{"compound": "monoclinic Be₄CN₈Si₃", "space_group": "C2", "method": "DFT (PBEsol)", "remark": "without LO-TO splitting", "highest Γ-point phonon frequency [1/cm]": 1023}
{"compound": "cubic AlHfRhV", "space_group": "F4̄3m", "method": "r2SCAN meta-GGA", "Hf–Rh nearest-neighbor distance [Å]": 2.74, "Hf–V nearest-neighbor distance [Å]": 2.74, "V–Al nearest-neighbor distance [Å]": 2.74}
{"compound": "tetragonal Ag₂ScSr", "space_group": "P4/mmm", "method": "r2SCAN meta-GGA", "remark": "metallic, and in good metals electrons carry most of the heat", "electronic thermal conductivity from the Wiedemann–Franz law at room temperature [W/m-K]": 31, "K/μ": 2.47, "longitudinal elastic wave velocity (vl) [km/s]": 3.63, "transverse speed of sound [km/s]": 1.86, "average speed of sound [km/s]": 2.09, "Debye temperature θD [K]": 215, "minimum lattice thermal conductivity κ_min [W/m-K]": 0.49}
{"compound": "In7GeIrO8", "space_group": "F-43m", "method": "r2SCAN meta-GGA", "remark": "signs depend on the cell's orientation", "Pockels coefficient r41 [pm/V]": -5.44}
{"compound": "low-temperature tetragonal NiO₄Pr₂", "method": "r²SCAN+U", "highest spin magnetic moment μ_spin in any atom-centred sphere with 4f moments left out [Bohr magnetons]": 1.61, "average spin splitting within 1 eV below the valence band maximum [eV]": 0.007, "avg. spin splitting (CBM to CBM + 1 eV) [eV]": 0.004, "energy of the lowest competing magnetic order relative to the lowest altermagnetic order [meV per magnetic atom]": 0.0}
{"compound": "monoclinic Ga₅Pt₃Si", "space_group": "C2/c", "method": "r2SCAN meta-GGA", "single-crystal elastic constant C44 [GPa]": 26.7, "single-crystal elastic constant C55 [GPa]": 20.3, "single-crystal elastic constant C66 [GPa]": 34.1, "single-crystal elastic constant C15 [GPa]": 3.8, "single-crystal elastic constant C25 [GPa]": -0.8, "single-crystal elastic constant C35 [GPa]": -6.1}
{"compound": "tetragonal In₃Rh (100)", "space_group": "P4₂/mnm", "system": "outermost layer 2 In, subsurface RhIn₂", "method": "r2SCAN meta-GGA", "electron work function [eV]": 4.3}
{"compound": "Li2SiN4S", "space_group": "I-4", "system": "temperature: 300", "method": "r2SCAN meta-GGA", "maximum directional lattice thermal conductivity at room temperature from the Boltzmann transport equation with r2SCAN [W/m-K]": 40.97, "direction-averaged phonon thermal conductivity of the isotopically pure crystal at room temperature from the Boltzmann transport equation with r2SCAN [W/m-K]": 38.03, "r2SCAN BTE 4ph share of heat-carrying phonon scattering at room temperature [%]": 4.2, "κ-weighted median phonon MFP (r2SCAN, BTE, 300 K) [nm]": 69.0, "κL along a at room temperature (BTE, r2SCAN) [W/m-K]": 34.38, "lattice contribution to the thermal conductivity along b at room temperature (Boltzmann transport, r2SCAN meta-GGA) [W/m-K]": 34.38}
{"compound": "C25H35NO4", "space_group": "P1", "method": "r²SCAN with spin–orbit coupling", "spin splitting of the valence band [meV]": 0.00, "magnitude of the conduction-band spin splitting [meV]": 0.00}
{"compound": "TlBiSiS4", "space_group": "P21/c", "method": "r²SCAN+rVV10", "E_form [eV atom⁻¹]": -0.7}
{"compound": "tetragonal HfO₃Sr", "space_group": "I4/mcm", "system": "+4.5% biaxial (100) strain at constant perpendicular cell length", "method": "r2SCAN meta-GGA", "lowest zone-center optical phonon frequency (negative if imaginary) [1/cm]": -55.18, "mean high-frequency relative permittivity": 4.081, "n_avg (long-wavelength limit, mean over directions)": 2.020}
{"compound": "film of InN(101̄0) on LaInO₃(110)", "method": "r²SCAN+rVV10", "work of separation W_sep [J/m2]": 1.81, "shortest distance across the interface [Å]": 2.08, "interface dipole Δ [eV]": 0.473}
{"compound": "Sb2Se2S", "space_group": "Pnma", "method": "r²SCAN+rVV10", "volume [Å³ per atom]": 27}
{"compound": "tetragonal CuNi₄Pt₄", "space_group": "I4/mmm", "method": "r2SCAN meta-GGA", "reflectance (λ = 450 nm) [%]": 60, "reflectance (λ = 550 nm) [%]": 67, "reflectance (λ = 633 nm) [%]": 70, "reflectance (λ = 650 nm) [%]": 70}
{"compound": "orthorhombic Ag₂SeSnTe₂", "space_group": "Cmc2₁", "method": "HSE06 with spin–orbit coupling", "intrinsic a-axis thermopower at room temperature [μV/K]": -625, "intrinsic a-axis thermopower at 600 K [μV/K]": -343, "intrinsic a-axis thermopower at 900 K [μV/K]": -256, "intrinsic Seebeck coefficient along the b axis at room temperature [μV/K]": -393, "intrinsic Seebeck coefficient along the b axis at 600 K [μV/K]": -222, "intrinsic Seebeck coefficient along the b axis at 900 K [μV/K]": -149}
{"compound": "tetragonal H₁₄N₆Na₂Ni", "space_group": "I4/m", "method": "HSE06 hybrid DFT", "theoretical band gap Eg [eV]": 3.6}
{"compound": "Os(0001)/Ga₂O₃(010) (β-gallia structure)", "method": "r²SCAN+rVV10", "interfacial distance [Å]": 1.82}
{"compound": "monoclinic Ba₂(C₂O₄)₂·7H₂O", "space_group": "C2/c", "method": "HSE06 hybrid DFT", "theoretical band gap Eg [eV]": 5.4}
{"compound": "Ga3AsTeSe2", "space_group": "Cm", "system": "holes", "method": "HSE06 with spin–orbit coupling", "Seebeck coefficient α for a doping density of 1e+18/cm³ at 900 K [μV/K]": 542, "Seebeck coefficient α for a doping density of 1e+19/cm³ at 900 K [μV/K]": 408, "Seebeck coefficient α for a doping density of 1e+20/cm³ at 900 K [μV/K]": 220, "Seebeck coefficient α for a doping density of 1e+21/cm³ at 900 K [μV/K]": 74}
{"compound": "KCu(SO4)2", "space_group": "P-1", "method": "r2SCAN meta-GGA", "energy above the hull (EAH) [meV/atom]": 35, "cohesive energy Ec [eV atom⁻¹]": 4.19, "crystal density [g cm⁻³]": 3.02}
{"compound": "monoclinic Pb₆S₅Te", "space_group": "C2/m", "method": "r2SCAN meta-GGA", "remark": "doubtful", "electron effective mass m* [mₑ]": 0.17}
{"compound": "orthorhombic S₅SnTb₂", "space_group": "Pbam", "method": "r2SCAN meta-GGA", "Fröhlich-model mass m* of valence-band holes [mₑ]": 0.91, "electron effective mass in the Fröhlich model [mₑ]": 0.24}
{"compound": "Ru(0001)/ZrO₂(001) (tetragonal zirconia structure)", "method": "r²SCAN+rVV10", "remark": "this method failed a lab check: a work of adhesion's change between two substrates", "work of separation W_sep [J/m2]": 1.66, "interfacial work of adhesion (bounded above by 2γ of the metal) [J/m2]": 1.66, "Young contact angle θY [degrees]": 119}
{"compound": "rhombohedral B₂CaO₆Ti", "space_group": "R3̄", "method": "r2SCAN meta-GGA", "K/μ": 2.00, "longitudinal elastic wave velocity (vl) [km/s]": 8.20, "transverse speed of sound [km/s]": 4.49, "average speed of sound [km/s]": 5.01, "Debye temperature θD [K]": 682, "minimum lattice thermal conductivity κ_min [W/m-K]": 2.0}
{"compound": "orthorhombic Ca₃H₂Pb", "space_group": "Cmcm", "method": "HSE06 hybrid DFT", "theoretical band gap Eg [eV]": 0.5}
{"compound": "monoclinic BiKP₂S₆", "space_group": "P2₁", "method": "r2SCAN meta-GGA", "average Bader charge of K [e]": 0.85, "average Bader charge of Bi [e]": 1.44, "average Bader charge of P [e]": 1.37, "average Bader charge of S [e]": -0.84}
{"compound": "monoclinic CuHfS₃Tl", "space_group": "P2₁/m", "system": "temperature: 300", "method": "r2SCAN meta-GGA", "maximum directional lattice thermal conductivity at room temperature from the Boltzmann transport equation with r2SCAN [W/m-K]": 1.89, "direction-averaged phonon thermal conductivity of the isotopically pure crystal at room temperature from the Boltzmann transport equation with r2SCAN [W/m-K]": 1.15, "r2SCAN BTE 4ph share of heat-carrying phonon scattering at room temperature [%]": 20.0, "κ-weighted median phonon MFP (r2SCAN, BTE, 300 K) [nm]": 8.1, "κL along a at room temperature (BTE, r2SCAN) [W/m-K]": 0.65, "lattice contribution to the thermal conductivity along b at room temperature (Boltzmann transport, r2SCAN meta-GGA) [W/m-K]": 1.89}
{"compound": "trigonal Al₂CNV₄", "space_group": "P3̄m1", "method": "r2SCAN meta-GGA", "resistivity–mean free path product along the worst axis [×10⁻¹⁶ Ω m²]": 43.8}
{"compound": "Zr2Rh5Sb", "space_group": "Pbam", "method": "r2SCAN meta-GGA", "magnitude of e²qQ/h at the Sb site [MHz]": 128, "highest NQR transition frequency for Sb [MHz]": 35.6}
{"compound": "cubic K₄NbO₁₂Pa₃", "space_group": "Im3̄m", "method": "HSE06 hybrid DFT", "theoretical band-gap energy (incl. SOC) [eV]": 4.53}
{"compound": "chalcopyrite GaLiTe₂", "method": "r²SCAN+rVV10", "rms vibrational amplitude of lithium along a single axis at T = 298 K [Å]": 0.168, "rms vibrational amplitude of gallium along a single axis at T = 298 K [Å]": 0.127, "rms vibrational amplitude of tellurium along a single axis at T = 298 K [Å]": 0.129}
{"compound": "rhombohedral CaCu₂Mg", "space_group": "R3̄m", "method": "r2SCAN meta-GGA", "number of 3d electrons per copper atom in filled states": 9.9, "copper 3d band centre (filled states only, Fermi level at zero) [eV]": -3.09}